Computed values

phonons alone in r2SCAN, at 300 K gives rhombohedral Sc2B3O (space group R-3m, rhombohedral) (spin-orbit: if heavy) a phonon-limited electrical resistivity at room temperature of 26.17 uOhm cm and an electron MFP at room temperature (r²SCAN, incl. SOC correction if any) of 9.3 nm.
phonons alone in PBEsol, with the spins held in order, at 300 K gives cubic ScMn3Co8Si4 (space group Pm-3m, cubic) a phonon-limited electrical resistivity at room temperature of 23.16 uOhm cm and an electron MFP for e-ph scattering ℓe-ph(300 K) of 8.9 nm.